| compound | method | work of separation [J/m^2] | closest atomic contact across the interface [Å] | interface dipole Δ [eV] |
|---|---|---|---|---|
| InTaO₄(110) on ZnGeP₂(110) | r2SCAN+rVV10 | 1.41 | 1.85 | -0.279 |